monoclinic NbWGe2Si2 [C2/m]; PBEsol; electronic density of states near the Fermi level (within about 0.2 eV) 0.260 states/eV per atom
Os4FeGa5 [P4/mmm], +1.6% biaxial strain in the (110) plane; r2SCAN+SOC; electronic density of states near the Fermi level (within about 0.2 eV) 0.704 states/eV per atom; maximum local spin moment 2.331 Bohr magnetons; maximum on-site orbital magnetic moment (absolute value) 0.076 Bohr magnetons
orthorhombic Ta2TiW3 [Cmmm]; SOGGA11; electronic density of states near the Fermi level (within about 0.2 eV) 1.096 states/eV per atom
hexagonal Ti5In [P-62m], (10-10) surface plane, 4.4 Å film; PBEsol; electronic density of states near the Fermi level (within about 0.2 eV) 2.469 states/eV per atom
tetragonal RhPtCuAl6 [P4mm]; TASK; electronic density of states near the Fermi level (within about 0.2 eV) 0.372 states/eV per atom
tetragonal TiNbSn2As2 [P4mm], +1.5% biaxial strain in the (001) plane; LAK; electronic density of states near the Fermi level (within about 0.2 eV) 0.318 states/eV per atom
cubic MnRhNiGa [F-43m], (110) surface plane, 4.2 Å film; r2SCAN+rVV10; electronic density of states near the Fermi level (within about 0.2 eV) 0.513 states/eV per atom; spin polarisation near the Fermi level -12.64 %; maximum local spin moment 4.163 Bohr magnetons
TiRuPd2Si5 [P3m1]; r2SCAN; electronic density of states near the Fermi level (within about 0.2 eV) 0.365 states/eV per atom
RbCu4P3 [R-3m]; LDA; electronic density of states near the Fermi level (within about 0.2 eV) 0.447 states/eV per atom
monoclinic Ba2SrSb2AsP3 [Cm]; MS1; electronic density of states near the Fermi level (within about 0.2 eV) 0.134 states/eV per atom
rhombohedral manganese [R-3m]; rev-vdW-DF2; electronic density of states near the Fermi level (within about 0.2 eV) 1.442 states/eV per atom; mean magnitude of the group velocity on the Fermi surface 2.899 10⁵ m/s
PtCu3 [Pm-3m]; LDA; electronic density of states near the Fermi level (within about 0.2 eV) 0.493 states/eV per atom; mean magnitude of the group velocity on the Fermi surface 5.499 10⁵ m/s
rhombohedral Ru2RhNi2Ga5 [R-3m]; PBEsol; electronic density of states near the Fermi level (within about 0.2 eV) 0.420 states/eV per atom
Ba2PtSi [R3m]; AM05; electronic density of states near the Fermi level (within about 0.2 eV) 0.745 states/eV per atom; mean magnitude of the group velocity on the Fermi surface 2.800 10⁵ m/s
orthorhombic FePt3B2 [Fmm2]; r2SCAN-L; electronic density of states near the Fermi level (within about 0.2 eV) 0.600 states/eV per atom; spin polarisation near the Fermi level -36.71 %; maximum local spin moment 2.728 Bohr magnetons
tetragonal LaScAl2 [P4/mmm]; MGGAC; electronic density of states near the Fermi level (within about 0.2 eV) 0.432 states/eV per atom; mean magnitude of the group velocity on the Fermi surface 4.832 10⁵ m/s
tetragonal Mg3MnO4 [I4/mmm], (100) surface plane, 10.6 Å film; BEEF-vdW (remark: not the ground state); electronic density of states near the Fermi level (within about 0.2 eV) 0.036 states/eV per atom; spin polarisation near the Fermi level 52.86 %; maximum local spin moment 4.472 Bohr magnetons
Ta5Mn4Co [P4/mmm]; PBEsol (remark: doubtful); electronic density of states near the Fermi level (within about 0.2 eV) 0.425 states/eV per atom; maximum local spin moment 1.172 Bohr magnetons
rhombohedral Zr3C [R-3c]; LDA; electronic density of states near the Fermi level (within about 0.2 eV) 0.907 states/eV per atom
orthorhombic Y2Rh2Zn [Immm]; HSE06; electronic density of states near the Fermi level (within about 0.2 eV) 0.415 states/eV per atom
orthorhombic TaAlSi [Fdd2]; r2SCAN; electronic density of states near the Fermi level (within about 0.2 eV) 0.286 states/eV per atom; ħω_p (directional average) 4.426 eV; direction-averaged ρλ 16.77 10⁻¹⁶ Ω m²
trigonal Ga2Al2N3As [P3m1], +3% biaxial strain in the (0001) plane; PBEsol; electronic density of states near the Fermi level (within about 0.2 eV) 0.103 states/eV per atom; strain energy Es 15.95 meV per atom; avg. in-plane stress (+ = tension) 5.968 GPa
trigonal PtCu2 [P-3m1]; BLYP; electronic density of states near the Fermi level (within about 0.2 eV) 0.382 states/eV per atom; mean magnitude of the group velocity on the Fermi surface 7.972 10⁵ m/s
rhombohedral Y2Pt6P [R-3m], (0001) surface plane, 11.3 Å film; r2SCAN+SOC; electronic density of states near the Fermi level (within about 0.2 eV) 0.236 states/eV per atom